First-principles data

[r²SCAN+D3(BJ)] HfZr2PtS8 (P2/m): average distance from the S site to its 3 nearest neighbors = 2.519 Å